{"formula": "monoclinic NbTiCN", "sg": "Cm, no. 8", "xc": "MACE-MPA-0 (machine-learned potential)", "conventional cell volume (Z = 2) [Å³]": 83.53}
{"formula": "tetragonal Ti17Ir18Si", "sg": "P4/mmm, no. 123", "xc": "DFT-r2SCAN", "conventional cell volume (36 atoms) [Å³]": 529.9}
{"formula": "monoclinic MnFeF6", "sg": "P2/c, no. 13", "xc": "r2SCAN+U", "unit cell volume [Å³]": 201.0, "number of atoms in the cell": 16}
{"formula": "monoclinic Sr2ThLi2Te5", "sg": "C2/m, no. 12", "xc": "DFT-r2SCAN", "conventional cell volume (Z = 2) [Å³]": 655.7, "volume per atom [Å³]": 32.79}
{"formula": "trigonal ZrHfAlC", "sg": "P-3m1, no. 164", "xc": "DFT-r2SCAN", "unit-cell volume (8 atoms) [Å³]": 135.7, "volume per atom [Å³]": 16.96}
{"formula": "monoclinic VSbO5", "sg": "C2/c, no. 15", "xc": "r2SCAN+U", "volume of the unit cell (28 atoms) [Å³]": 385.6, "volume per atom [Å³]": 13.77}
{"formula": "monoclinic BaTi2TlO6", "sg": "Cm, no. 8", "xc": "DFT-r2SCAN", "unit cell volume (Z = 2) [Å³]": 315.8}
{"formula": "orthorhombic RuRh3", "sg": "Pmmm, no. 47", "xc": "DFT-r2SCAN", "cell volume [Å³]": 54.84, "number of atoms in the cell": 4, "volume per atom [Å³]": 13.71}
{"formula": "AlN", "sg": "P-6m2", "xc": "r2SCAN+rVV10", "cell volume V (4 atoms) [Å³]": 47.26, "volume per atom [Å³]": 11.81}
{"formula": "Y4AuAsTe2", "sg": "P2/m", "xc": "r2SCAN+rVV10", "unit-cell volume (Z = 1) [Å³]": 217.0}
{"formula": "tetragonal NdAlGe", "sg": "I41md, no. 109", "xc": "r2SCANh", "unit-cell volume (Z = 4) [Å³]": 265.9}
{"formula": "tetragonal MoTaW2", "sg": "P4/mmm, no. 123", "xc": "DFT-PBE", "unit cell volume (Z = 1) [Å³]": 65.90}
{"formula": "NaRb2TlCl6", "sg": "R-3", "xc": "DFT-PBEsol", "conventional cell volume (hexagonal axes) [Å³]": 866.1, "number of formula units Z": 3, "volume per atom [Å³]": 28.87}
{"formula": "MgZnO2", "sg": "P-4m2", "xc": "DFT (LDA)", "volume of the conventional unit cell [Å³]": 45.34, "number of atoms in the cell": 4}
{"formula": "InSbSe4", "sg": "P2/m", "xc": "r2SCAN+rVV10", "unit cell volume (6 atoms) [Å³]": 156.0}
{"formula": "tetragonal rutile tin dioxide", "xc": "PBEsol+D3", "unit cell volume [Å³]": 74.69, "number of atoms in the cell": 6, "volume per atom [Å³]": 12.45}
{"formula": "rock-salt YS", "sg": "Fm-3m", "xc": "PW91", "unit cell volume [Å³]": 169.4, "number of formula units Z": 4}
{"formula": "antiperovskite Ni3GaC", "xc": "DFT-r2SCAN", "unit cell volume (5 atoms) [Å³]": 52.55, "volume per atom [Å³]": 10.51}
{"formula": "tetragonal PtNi2CuAl4", "sg": "P4mm, no. 99", "xc": "DFT-PBEsol", "unit cell volume (8 atoms) [Å³]": 101.3, "volume per atom [Å³]": 12.66}
{"formula": "hexagonal ZrPdGa", "sg": "P63/mmc, no. 194", "xc": "DFT-PBEsol", "unit cell volume (6 atoms) [Å³]": 99.36, "volume per atom [Å³]": 16.56}
{"formula": "half-Heusler TiCoAs", "xc": "DFT (LDA)", "unit cell volume (12 atoms) [Å³]": 165.8, "volume per atom [Å³]": 13.82}
{"formula": "monoclinic Au2HfSSe2", "sg": "C2/m, no. 12", "xc": "DFT-PBEsol", "cell volume V [Å³]": 532.4, "number of formula units Z": 4}
{"formula": "orthorhombic Mg2Zn3SSe4", "sg": "Imm2, no. 44", "xc": "DFT-r2SCAN", "unit cell volume [Å³]": 468.0, "number of atoms in the cell": 20}
{"formula": "triclinic Mg2PbGePAs3", "sg": "P1, no. 1", "xc": "DFT-HSE06", "unit cell volume (Z = 1) [Å³]": 209.1}